At the r2SCAN+U level, Ba6Zn2MnHfMo2O18 [#71] shows a total spin moment of 0.00 μB/formula unit.

According to DFT (r2SCAN), Ta3Nb4V [#123] has a total spin moment of 0.00 μB/formula unit.

According to DFT (r2SCAN), TiCr5P3 [#11] has a total spin moment of 0.00 μB/formula unit.

At the r2SCAN+rVV10 level, NiTa2Se3S2 [#63] shows a total spin moment of 0.00 μB/formula unit.

At the DFT (PBEsol) level, KSr5TaO8 [#71] shows a total spin moment of 0.00 μB/formula unit.

According to DFT (r2SCAN), MgBeTe2 [#122] has a total spin moment of 0.00 μB/formula unit.

According to DFT (r2SCAN), Ca2LaPd2 [R-3] has a total spin moment of 0.00 μB/formula unit.

According to DFT (r2SCAN), ZnGa2SnP4 [#111] has a total spin moment of 0.00 μB/formula unit.

At the DFT (r2SCAN) level, scheelite-type ZrGeO4 shows a total spin moment of 0.00 μB/formula unit.

According to DFT (r2SCAN), BaThIr2Si6 [#99] has a total spin moment of 0.00 μB/formula unit.

At the DFT (r2SCAN) level, Ti2VSi2 [#127] shows a total spin moment of 0.00 μB/formula unit.

According to DFT (r2SCAN), CoGe [Pnma] has a total spin moment of 0.00 μB/formula unit.